Compound & Space group & Theory & Result \\
\hline
NiSe$_5$ & Cmmm & r2SCAN+rVV10 & volume of the unit cell (Z = 2) 255.6 Å³ \\
Zr$_{10}$Sn$_3$Bi$_3$ & P$\bar{6}$2m & r2SCAN+rVV10 & volume of the unit cell 368.5 Å³; number of formula units Z 1 \\
wurtzite indium nitride & P6$_3$mc & PBEsol & conventional cell volume 62.00 Å³; number of atoms in the cell 4 \\
MnPtNi$_2$ & Pmm2 & PBEsol & conventional cell volume (Z = 1) 49.27 Å³ \\
Nb$_2$AsO$_6$F & Imma & r2SCAN & unit cell volume 553.6 Å³; number of atoms in the cell 40 \\
Cu$_2$ZnY$_2$S$_5$ & Cm & PBEsol & unit-cell volume 413.3 Å³; number of atoms in the cell 20; volume per atom 20.66 Å³ \\
Rb$_3$Cd$_7$TlIn$_3$Sb$_{13}$ & Cm & r2SCAN+rVV10 & unit cell volume (Z = 2) 1776 Å³ \\
γ-Ag$_5$Zn$_8$ & - & PBEsol & unit cell volume 784.7 Å³; number of formula units Z 4 \\
calcium hexafluorotitanate & R$\bar{3}$ & r2SCAN & unit cell volume (hexagonal axes, 24 atoms) 397.7 Å³ \\
ThCr2Si2-type GdIr$_2$Si$_2$ & - & r2SCAN & unit cell volume (10 atoms) 165.6 Å³ \\
NiPtZn$_2$ & Pmmm & r2SCAN & unit cell volume 51.68 Å³; number of formula units Z 1 \\
Sc2Zn3Al & P63/mmc & r2SCAN & unit cell volume 202.0 Å³; number of atoms in the cell 12; volume per atom 16.83 Å³ \\
GeHf$_3$O$_8$ & P2/m & MACE-MPA-0 (machine-learned potential) & unit cell volume (24 atoms) 287.8 Å³ \\
Li$_2$CdSiSe$_4$ & I$\bar{4}$ & r2SCAN & cell volume 389.0 Å³; number of formula units Z 2 \\
Al$_2$PN & P4/mmm & vdW-DF3-opt2 & unit cell volume 50.43 Å³; number of atoms in the cell 4 \\
InGaAlAsSb$_2$ & C222 & MACE-MPA-0 (machine-learned potential) & unit cell volume 573.9 Å³; number of formula units Z 4 \\
CdBiSbTe & R3m & LDA & cell volume (hexagonal axes) 449.8 Å³; number of atoms in the cell 12 \\
ZrOSe & P4/nmm & PBEsol & volume of the conventional unit cell (6 atoms) 87.77 Å³ \\
Tl$_6$MoO$_{12}$ & R$\bar{3}$ & r2SCAN & unit cell volume (hexagonal axes, 57 atoms) 775.4 Å³ \\
SrCaAuSb & F$\bar{4}$3m & r2SCAN+rVV10 & unit cell volume (16 atoms) 447.0 Å³ \\
Hg$_4$STe$_3$ & P3m1 & GAM & unit cell volume 293.4 Å³; number of formula units Z 1 \\
LiGd$_2$Cu & Fm$\bar{3}$m & PBE & volume of the unit cell 370.4 Å³; number of formula units Z 4 \\
Ga$_3$BAs$_4$ & I$\bar{4}$2m & r2SCAN & conventional cell volume (16 atoms) 322.2 Å³ \\
Al$_2$ZrO$_5$ & Cmcm & PBEsol & unit cell volume (32 atoms) 356.0 Å³ \\